orthorhombic CaLaNiZn [Amm2]
functional: r2SCAN meta-GGA
energy above the hull (EAH): 41 meV atom⁻¹
E_coh: 3.27 eV per atom
density of states at the Fermi energy: 0.59 per eV per atom
γ_band: 5.60 mJ/(mol K²)
ρ: 5.16 g/cm3

tetragonal Ca₅CuAg₄ [P4/mmm]
functional: r2SCAN meta-GGA
energy above the hull (EAH): 50 meV atom⁻¹
E_coh: 2.80 eV per atom
density of states at the Fermi energy: 0.78 per eV per atom
γ_band: 18.4 mJ/(mol K²)
ρ: 4.73 g/cm3